Simulation summary

[r2SCAN meta-GGA] Sn2Sb2Se5 (P-3m1): magnetic moment = 0.00 μB per formula unit
[DFT (PBEsol)] quaternary Heusler GaCoFeMn (F-43m) (remark: other calculations of this phase find no net moment): magnetic moment = 3.05 μB per formula unit
[HSE06 hybrid DFT] Li2InPO2N2 (Pmn21): magnetic moment = 0.00 μB per formula unit
[r2SCAN+U] tungsten(V) oxide (W2O5) (Pba2): magnetic moment = 0.00 μB per formula unit
[r2SCAN+rVV10] AuTaO3 (P2/m): magnetic moment = 0.00 μB per formula unit
[r2SCAN meta-GGA] Ga4PdNiCo4Ir2Mn4 (I-42m) (remark: another spin order may be lower): magnetic moment = 18.98 μB per formula unit
[r2SCAN+rVV10] LiTlBa2Mg4W2O24P4 (C2): magnetic moment = 0.00 μB per formula unit
[r2SCAN meta-GGA] hafnium thallium carbide Hf3Tl2C2 (R-3m): magnetic moment = 0.00 μB per formula unit
[r2SCAN+rVV10] NaMgScGe2Se6 (P312): magnetic moment = 0.00 μB per formula unit
[r2SCAN meta-GGA] HfIr2Pt (P4/mmm): magnetic moment = 0.00 μB per formula unit
[r2SCAN meta-GGA] SmCo2C2 (I4/mmm) (remark: 4f moments left out): magnetic moment = 0.00 μB per formula unit
[r2SCAN meta-GGA] lithium strontium magnesium antimonide Li2SrMgSb2 (P3m1): magnetic moment = 0.00 μB per formula unit
[r2SCAN meta-GGA] InHg6AgSi4O4F24 (P1): magnetic moment = 0.00 μB per formula unit
[r2SCAN meta-GGA] Mn2Cr3GaS8 (R-3m) (remark: not the ground state): magnetic moment = 19.00 μB per formula unit
[r2SCAN+rVV10] ZrWMoO7 (Cm) (remark: the magnetic order is undecided): magnetic moment = 0.55 μB per formula unit
[r2SCAN meta-GGA] LaPdAs (P63/mmc): magnetic moment = 0.00 μB per formula unit
[DFT-LDA] TiV3Pb2Ge2 (P3m1): magnetic moment = 0.00 μB per formula unit
[r2SCAN meta-GGA] Ca3TlAs (Cmmm): magnetic moment = 0.00 μB per formula unit
[r2SCAN meta-GGA] dicobalt boride (Co2B) (Fddd): magnetic moment = 2.75 μB per formula unit
[r2SCAN meta-GGA] sodium lithium cobalt oxide Na4LiCoO4 (Pmn21): magnetic moment = 0.00 μB per formula unit
[DFT (PBEsol)] barium indium chloride BaIn2Cl6 (R-3): magnetic moment = 0.00 μB per formula unit
[r2SCAN meta-GGA] potassium lithium ruthenium fluoride KLiRuF6 (P312): magnetic moment = 2.00 μB per formula unit
[DFT-LDA] strontium nickel tungstate (Sr2NiWO6) (I4/m) (remark: other calculations of this phase find no net moment): magnetic moment = 2.0 μB per formula unit
[DFT-LDA] sodium molybdenum chloride Na2MoCl6 (P-31m) (remark: another spin order may be lower): magnetic moment = 2.00 μB per formula unit